Simulation summary

Li3N (space group R3m) by r²SCAN => volume of the conventional unit cell (hexagonal axes) 508.8 Å³, number of formula units Z 15, volume per atom 8.480 Å³
Cs2SrCaI6 (space group Fm-3m) by r²SCAN => conventional cell volume (40 atoms) 2003 Å³
SrCrTeF (space group P4/nmm) by r²SCAN => cell volume (Z = 2) 174.9 Å³
Nb₃C (space group #63) by vdW-DF2 => cell volume V (16 atoms) 247.0 Å³
Hf₃WN₆ (space group #24) by r²SCAN => cell volume V 986.4 Å³, number of formula units Z 8
C₅H₃At₂N (space group #42) by optB88-vdW => cell volume (Z = 4) 728.4 Å³, volume per atom 16.56 Å³
ZrTi₂Al (space group #38) by r²SCAN => volume of the conventional unit cell 291.5 Å³, number of formula units Z 4, volume per atom 18.22 Å³
Ba₃La₂Ce₃O₁₂ (space group #189) by r²SCAN => volume of the unit cell (20 atoms) 346.4 Å³, volume per atom 17.32 Å³
TaZrMo₂P₄ (space group #25) by PET-OMAD-S (machine-learned potential) => unit cell volume (Z = 1) 122.9 Å³
LaSm₃Fe₄O₁₂ (space group #6) by PBE+U => conventional cell volume (20 atoms) 242.0 Å³
Cu₅AuAg₂In₆Sn₂ (space group #42) by r²SCAN => cell volume (Z = 4) 1222 Å³
Cs₂W₃O₉(TeO₃) (space group #173) by optB88-vdW => conventional cell volume 585.4 Å³, number of atoms in the cell 36, volume per atom 16.26 Å³